When monoclinic Li₂InBiTe₄ [P2/m, monoclinic] is calculated with PET-OMAD-S (machine-learned potential) (remark: without LO-TO splitting), the highest-frequency Γ mode without LO–TO splitting is 231 cm⁻¹.
We ran r2SCAN+rVV10 on rhombohedral KHoS₂ (101̄1) grown on tetragonal CuGaS₂ (110) and found that its work of interfacial separation is 0.384 J/m², its shortest interatomic distance across the interface is 2.28 Å and its interface dipole potential step ΔV is -1.39 eV.
When monoclinic Er₂Te₄O₁₁ [C2/c, monoclinic] is calculated with DFT (r2SCAN), the electron effective mass m* is 2.40 m_e.
We ran DFT (r2SCAN) on trigonal La₃Cu₂Zn₂P₄ [P3̄m1, trigonal] and found that its reflectance dip wavelength is 430 nm and its reflectivity at the dip wavelength is 36 %.
When triclinic GeC₂N₂S₂ [P1̄, triclinic] is calculated with DFT (r2SCAN) (remark: doubtful: it includes the strain energy of another functional's geometry), the heat of formation is 0.16 eV per atom.
We ran r2SCAN with spin–orbit coupling on holes in the valence band of orthorhombic CdZn₄Te₄S [Imm2, orthorhombic] and found that its Seebeck coefficient at 900 K and a carrier concentration of 1e+18 cm⁻³ is 598 μV/K, its Seebeck coefficient at 900 K and a carrier concentration of 1e+19 cm⁻³ is 401 μV/K, its Seebeck coefficient at 900 K and a carrier concentration of 1e+20 cm⁻³ is 216 μV/K and its Seebeck coefficient at 900 K and a carrier concentration of 1e+21 cm⁻³ is 86 μV/K.
We ran DFT (r2SCAN) on rhombohedral LaMgAg₂ [R3̄m, rhombohedral] and found that its optical reflectivity R at 450 nm is 47 %, its optical reflectivity R at 550 nm is 55 %, its optical reflectivity R at 633 nm is 61 % and its optical reflectivity R at 650 nm is 61 %.
When monoclinic Na₂AlRh₂O₆ [C2/m, monoclinic] is calculated with hybrid DFT (HSE06), the calculated band-gap energy is 1.98 eV.